With r2SCAN meta-GGA, we obtain for monoclinic Ag₅In₂F₁₂ (silver indium fluoride) in #12 a hole effective mass at 3° from the a* axis of 2.5 mₑ and an effective mass of holes at 3° to the c-axis of 49 mₑ.
Calculations on monoclinic TiNbO₄ (titanium niobium oxide) in #12 with r²SCAN+U yield an effective mass of holes at 2° to the c-axis of 3.5 mₑ, a hole effective mass along the b axis of 5.7 mₑ and a hole effective mass at 2° from the a* axis of 19 mₑ.